Task: estimate the r²SCAN+rVV10 result for AgAl$_{2}$PSe$_{2}$ (I$\bar{4}$m2, No. 119).
Answer: magnetic moment per formula unit 0.00 μB

Task: estimate the r²SCAN+rVV10 result for BrNY (C2/m, No. 12).
Answer: magnetic moment per formula unit 0.00 μB

Task: estimate the LDA+U result for FeNiHf2O6 (R3) (remark: another spin order may be lower).
Answer: magnetic moment per formula unit 6.0 μB

Q: What does r²SCAN+rVV10 give for Ca2ZnO2Cl2 (I4/mmm)?
A: The magnetic moment per formula unit is 0.00 μB.

Q: What does r2SCAN meta-GGA give for C$_{3}$Hf$_{2}$V$_{2}$ (C2/m, No. 12)?
A: The magnetic moment per formula unit is 0.00 μB.

Q: What does DFT (PBEsol) give for PdSn4 (Ccce)?
A: The magnetic moment per formula unit is 0.00 μB.

Task: estimate the r2SCAN meta-GGA result for AuTi (P4/mmm, No. 123).
Answer: magnetic moment per formula unit 0.00 μB

Task: estimate the DFT-LDA result for BaMn$_{2}$Sb$_{2}$ (I4/mmm, No. 139).
Answer: magnetic moment per formula unit 0.00 μB

Q: What does r²SCAN+U give for LaCrF6 (Fm-3m)?
A: The magnetic moment per formula unit is 0.00 μB.

Q: What does r²SCAN+rVV10 give for Ba$_{2}$O$_{24}$Ti$_{11}$ (P1, No. 1)?
A: The magnetic moment per formula unit is 0.00 μB.

Q: What does r2SCAN meta-GGA give for Zr2WB4N (R-3m)?
A: The magnetic moment per formula unit is 0.00 μB.

Q: What does r²SCAN+rVV10 give for Bi$_{3}$O$_{9}$Y (P$\bar{3}$1m, No. 162)?
A: The magnetic moment per formula unit is 0.00 μB.

Q: What does DFT (PBE) give for GdPtHgZn (F-43m) (remark: another spin order may be lower)?
A: The magnetic moment per formula unit is 7.14 μB.

Q: What does r²SCAN+rVV10 give for LiMg$_{3}$Y$_{4}$ (Pmmm, No. 47)?
A: The magnetic moment per formula unit is 0.00 μB.

Q: What does r2SCAN meta-GGA give for B$_{3}$KMgO$_{6}$ (C222$_{1}$, No. 20)?
A: The magnetic moment per formula unit is 0.00 μB.

Q: What does r²SCAN+rVV10 give for CF$_{7}$N (Pc, No. 7)?
A: The magnetic moment per formula unit is 0.00 μB.

Q: What does r2SCAN meta-GGA give for stannous fluoride (I4mm, No. 107)?
A: The magnetic moment per formula unit is 0.00 μB.

Task: estimate the r2SCAN meta-GGA result for BeIn$_{6}$Te$_{4}$ (P6$_{3}$mc, No. 186).
Answer: magnetic moment per formula unit 0.00 μB

Task: estimate the r2SCAN meta-GGA result for KTO (Pm$\bar{3}$m, No. 221).
Answer: magnetic moment per formula unit 0.00 μB

Task: estimate the DFT (PBEsol) result for AgMnSe$_{2}$ (R3m, No. 160) (remark: not the ground state).
Answer: magnetic moment per formula unit 3.80 μB

Q: What does r2SCAN meta-GGA give for K2LaSb3O10 (P23)?
A: The magnetic moment per formula unit is 0.00 μB.

Q: What does PBEsol+SOC give for CoCuRuTi (Pmmm, No. 47) (remark: another spin order may be lower)?
A: The magnetic moment per formula unit is 1.34 μB.

Q: What does r²SCAN+U give for F$_{6}$FeMnNa (P4$_{2}$nm, No. 102)?
A: The magnetic moment per formula unit is 0.00 μB.

Q: What does r2SCAN meta-GGA give for Ca$_{4}$FeSe$_{5}$ (R$\bar{3}$m, No. 166)?
A: The magnetic moment per formula unit is 0.00 μB.

Q: What does DFT (PBE) give for Ti3PdO (Pm-3m)?
A: The magnetic moment per formula unit is 0.8 μB.

Task: estimate the r2SCAN meta-GGA result for InOSc$_{2}$Ti (P4/mmm, No. 123) (remark: another spin order may be lower).
Answer: magnetic moment per formula unit 1.38 μB

Q: What does r2SCAN meta-GGA give for Ru$_{2}$TiV (Fm$\bar{3}$m, No. 225)?
A: The magnetic moment per formula unit is 0.00 μB.

Q: What does r²SCAN+U give for AsIrMnO$_{6}$ (P$\bar{3}$1c, No. 163)?
A: The magnetic moment per formula unit is 3.00 μB.

Q: What does r2SCAN meta-GGA give for As$_{4}$Ba$_{2}$MoSn (Pnnm, No. 58)?
A: The magnetic moment per formula unit is 0.00 μB.

Task: estimate the r2SCAN meta-GGA result for Al$_{6}$FeMn$_{3}$Ni$_{2}$ (Cmmm, No. 65) (remark: another spin order may be lower).
Answer: magnetic moment per formula unit 8.62 μB

Task: estimate the r2SCAN meta-GGA result for P$_{2}$Ru$_{4}$Zn (P4/mmm, No. 123).
Answer: magnetic moment per formula unit 0.00 μB

Task: estimate the DFT (PBE) result for Co$_{5}$CrGe$_{2}$ (P4/mmm, No. 123).
Answer: magnetic moment per formula unit 7.98 μB